Computed values

| formula | symmetry | functional | result |
|---|---|---|---|
| 4H diamond (C) | P63/mmc | LAK | unit cell volume 45.82 Å³; number of atoms in the cell 8 |
| Hf3CeO8 | P1 | DFT-r2SCAN | conventional cell volume (Z = 1) 141.6 Å³ |